DFT results

## lanthanum monoxide in P3m1
r²SCAN results
cell volume (Z = 17): 589.9 Å³

## MnCrSe2 in P-3m1
GGA-PBE results
cell volume V: 73.48 Å³
number of atoms in the cell: 4
volume per atom: 18.37 Å³

## LS2 in Ccc2
SevenNet-0+D3(BJ) (machine-learned potential) results
cell volume V: 408.5 Å³
number of formula units Z: 4
volume per atom: 11.35 Å³

## Zr3Pt4P4 in I-42m
GGA-PBEsol results
cell volume V (Z = 2): 418.5 Å³

## Sr6IrRhC6P4N2 in Pm
CAM-B3LYP results
cell volume V: 445.8 Å³
number of atoms in the cell: 20
volume per atom: 22.29 Å³

## In2NAs in P-4m2
PET-OMAD-S (machine-learned potential) results
cell volume (8 atoms): 168.6 Å³
volume per atom: 21.08 Å³

## BeSiAsP in Cc
r2SCAN+rVV10 results
unit cell volume: 282.4 Å³
number of atoms in the cell: 16

## C2N4O4Te3 in C2/c
r2SCAN+D3(BJ) results
cell volume (52 atoms): 912.9 Å³

## CaMg2Al2Se6 in P1
PET-OMAD-S (machine-learned potential) results
volume of the unit cell: 303.2 Å³
number of formula units Z: 1

## Sr2ZnP2 in Cmc21
r2SCAN+rVV10 results
unit cell volume: 499.4 Å³
number of formula units Z: 4

## SrMgAmRuO6 in Pc
r²SCAN results
conventional cell volume: 240.2 Å³
number of formula units Z: 2

## Ba2SnAs2 in Immm
GGA-PBEsol results
unit cell volume: 297.0 Å³
number of atoms in the cell: 10

## Ni2Zn2Ge in P-3m1
HSEsol results
unit cell volume (Z = 1): 65.86 Å³

## TiNiZn2 in F-43m
r²SCAN results
unit cell volume (Z = 4): 210.1 Å³
volume per atom: 13.13 Å³

## Sr2Pd3ZnGe4 in P-4m2
PET-OMat-S (machine-learned potential) results
unit cell volume (Z = 1): 204.5 Å³
volume per atom: 20.45 Å³

## chromium(VI) oxide in P-1
r2SCAN+rVV10 results
unit cell volume (8 atoms): 100.9 Å³

## spinel CdFe2O4 in Fd-3m
r²SCAN results
cell volume: 659.7 Å³
number of atoms in the cell: 56

## HfNbB4 in Immm
SevenNet-l3i5 (machine-learned potential) results
unit cell volume (12 atoms): 115.8 Å³
volume per atom: 9.647 Å³

## Na3TaSe3Te in Cmc21
r²SCAN results
cell volume: 888.6 Å³
number of formula units Z: 4

## MnFePd3Ni3 in Pmm2
PET-OMat-S (machine-learned potential) results
cell volume V (8 atoms): 104.7 Å³
volume per atom: 13.08 Å³

## SbSF in P21
r2SCAN+D4 results
cell volume (12 atoms): 252.5 Å³

## praseodymium orthoborate in Pna21
GGA-PBE results
volume of the conventional unit cell (Z = 4): 249.4 Å³

## Sr2ZnTeO6 in C2/m
GGA-PBEsol results
cell volume V (20 atoms): 249.4 Å³
volume per atom: 12.47 Å³

## Mg2Tl in P-62m
r²SCAN results
unit cell volume: 207.6 Å³
number of formula units Z: 3

## Sr4Bi2Te in I-42d
r2SCAN+rVV10 results
unit-cell volume: 1018 Å³
number of atoms in the cell: 28

## BaSe in P63/mmc
GGA-PBEsol results
cell volume (Z = 2): 171.7 Å³
volume per atom: 42.93 Å³

## VMn4Mo5 in P4/mmm
PET-OMat-S (machine-learned potential) results
conventional cell volume: 135.8 Å³
number of atoms in the cell: 10

## Na2CuAs in Cmcm
PBEsol+U results
unit cell volume (16 atoms): 329.2 Å³

## MgZnSnSe4 in C2/m
SevenNet-0 (machine-learned potential) results
cell volume V (28 atoms): 707.0 Å³

## AgNi2Sn in P4/mmm
AM05 results
cell volume (4 atoms): 57.13 Å³

## Hg2NpO4 in C2/c
r2SCAN+rVV10 results
unit cell volume: 519.4 Å³
number of formula units Z: 4

## Bi2Fe4O9 in Pbam
r2SCAN+D3 results
remark: D3 may have made this false
conventional cell volume: 401.4 Å³
number of atoms in the cell: 30